Computed values

Within r2SCAN+rVV10, ZrBr4 (No. 13) is found to have a theoretical direct band gap of 3.12 eV.

Cs2Zn3S4 (Ibam) was studied in r2SCAN and r2SCAN+rVV10, where its max. polar LO freq. equals 330 1/cm.

Within rVV10, GeSb2S2Te2 (No. 160) is found to have an incompressibility of 37 GPa.

Within r2SCAN, FePd8 (No. 139) is found to have an average Bader charge of Fe of 0.90 e and an average Bader charge of Pd of -0.11 e.